monoclinic AsCu₂PPt₂S₄ (Cm) | HSE06 | unit cell volume 340.0 Å³ | number of atoms in the cell 20 | volume per atom 17.00 Å³
Sn2PbGeSe2Te2 (Pm) | r2SCAN+rVV10 | cell volume V 234.0 Å³ | number of formula units Z 1
tetragonal MgTe₂Zn (P4̄m2) | r2SCAN+rVV10 | unit cell volume 122.8 Å³ | number of atoms in the cell 4 | volume per atom 30.71 Å³
InGaAlN3 (P63mc) | PBEsol | cell volume 148.5 Å³ | number of formula units Z 2
monoclinic Ge₂HfSi₂Ti (C2) | PBEsol | unit-cell volume 188.2 Å³ | number of formula units Z 2
rhombohedral As₂ScTi (R3̄m) | r2SCAN | unit cell volume (hexagonal axes) 225.4 Å³ | number of atoms in the cell 12
triclinic CmPSe₄ (P1̄) | r2SCAN+rVV10 | cell volume V 330.5 Å³ | number of atoms in the cell 12
orthorhombic BaCeO₃ (Imma) | r2SCAN | unit-cell volume (Z = 4) 343.2 Å³
monoclinic MnO₆RhSr₂ (P2₁/c) | r2SCAN | volume of the conventional unit cell (Z = 2) 230.8 Å³ | volume per atom 11.54 Å³
BeCu2SnSe4 (I-4) | HSE06 | unit cell volume (16 atoms) 347.8 Å³ | volume per atom 21.74 Å³
monoclinic Ag₂CuO (C2/m) | PBEsol | cell volume V 213.2 Å³ | number of formula units Z 4
tetragonal RuTi₃Zn₂ (P4/mmm) | MACE-MPA-0 (machine-learned potential) | volume of the unit cell (Z = 1) 91.19 Å³ | volume per atom 15.20 Å³